Calculated properties

[r2SCAN meta-GGA] CaV2Al4 (space group I4/mmm): fractional change in magnetic moment per fractional change in volume = 1.12, modulus of hydrostatic compression = 88.5 GPa
[r2SCAN meta-GGA] Ta3Nb4Co6 (space group R-3m): fractional change in magnetic moment per fractional change in volume = 7.35, modulus of hydrostatic compression = 176 GPa
[r2SCAN meta-GGA] Sc3Co2In4 (space group P-6): fractional change in magnetic moment per fractional change in volume = 1.88, modulus of hydrostatic compression = 88.4 GPa
[r2SCAN meta-GGA] MnCoNiAl (space group F-43m): fractional change in magnetic moment per fractional change in volume = 0.33, modulus of hydrostatic compression = 181 GPa
[r2SCAN meta-GGA] Y12Ni6In (space group Im-3): fractional change in magnetic moment per fractional change in volume = 3.36, modulus of hydrostatic compression = 59.7 GPa
[r2SCAN meta-GGA] Ta2MnSi3 (space group P63/mmc): fractional change in magnetic moment per fractional change in volume = 4.45, modulus of hydrostatic compression = 227 GPa
[r2SCAN+U] NiCoAsO6 (space group P-31c): fractional change in magnetic moment per fractional change in volume = 0.05, modulus of hydrostatic compression = 164 GPa
[r2SCAN meta-GGA] V5Si (space group Cmmm): fractional change in magnetic moment per fractional change in volume = 12.8, modulus of hydrostatic compression = 184 GPa
[r2SCAN meta-GGA] CrRh (space group Pmma): fractional change in magnetic moment per fractional change in volume = 1.47, modulus of hydrostatic compression = 177 GPa
[r2SCAN+rVV10] Ag3Cr(NH3)6(CN)6·2H2O (space group P-1): fractional change in magnetic moment per fractional change in volume = 0.02, modulus of hydrostatic compression = 19.0 GPa
[r2SCAN meta-GGA] Sc3CoZn2 (space group P4/mmm): fractional change in magnetic moment per fractional change in volume = 1.25, modulus of hydrostatic compression = 86.6 GPa
[r2SCAN meta-GGA] Co7Ir3 (space group Amm2): fractional change in magnetic moment per fractional change in volume = 0.80, modulus of hydrostatic compression = 214 GPa
[r2SCAN+rVV10] Ba9Bi3N2 (space group P-3m1): fractional change in magnetic moment per fractional change in volume = -0.31, modulus of hydrostatic compression = 28.7 GPa
[r2SCAN meta-GGA] LaHf2Zn9 (space group R-3m): fractional change in magnetic moment per fractional change in volume = 0.26, modulus of hydrostatic compression = 101 GPa
[r2SCAN+rVV10] GaCrTe3 (space group Pnma): fractional change in magnetic moment per fractional change in volume = 0.36, modulus of hydrostatic compression = 27.5 GPa
[r2SCAN meta-GGA] Y2NiRu (space group Fm-3m): fractional change in magnetic moment per fractional change in volume = 4.36, modulus of hydrostatic compression = 100 GPa